First-principles data

r2SCAN+rVV10 gives tetragonal SnCdTe2 (space group P4mm) a volume of the unit cell (Z = 1) of 131.1 Å³.
r2SCAN+rVV10 predicts that trigonal InPt2S3 (space group P-3m1) has a unit cell volume of 227.4 Å³, a number of formula units Z of 2 and a volume per atom of 18.95 Å³.
rVV10 gives triclinic CH7B3O (space group P-1) a volume of the conventional unit cell of 226.8 Å³, a number of atoms in the cell of 24 and a volume per atom of 9.448 Å³.
GGA-PBEsol predicts that rhombohedral Nb2ZrB6 (space group R-3m) has a unit cell volume (hexagonal axes) of 253.7 Å³ and a number of formula units Z of 3.